Calculated properties

When Ca₂NiTeO₆ in P2₁/c, no. 14 is calculated with r2SCAN+U, the net magnetic moment is 0.00 μB/atom.
When PbLaZnNbO₆ in R3, no. 146 is calculated with MACE-MPA-0 (machine-learned potential), the volume is 13.7 Å³/atom.